r2SCAN gives Hf₃Ni₂RhAl₃ in P6̄2m a bulk modulus of 160 GPa.

r2SCAN predicts that the (111) surface plane of Ti₃Ta₂B₆ in Cmmm has a work function of 4.27 eV.

r2SCAN+rVV10 predicts that K₂YSbSe₄ in P2/m has an electron density of states mass of 0.55 m_e, an effective density of conduction states at 300 K of 1e+19 per cm³, a distance to the next conduction band of 0.68 eV, a hole mass of 0.95 m_e, a hole density of states mass of 3.9 m_e and an effective density of valence states at 300 K of 2e+20 per cm³.

r2SCAN+rVV10 gives NaGaSn in F4̄3m a density of 4.74 g/cm³, an energy above competing phases of 134 meV/atom, a cohesive energy of 2.66 eV/atom and a states at Fermi level of 0.05 per eV per atom.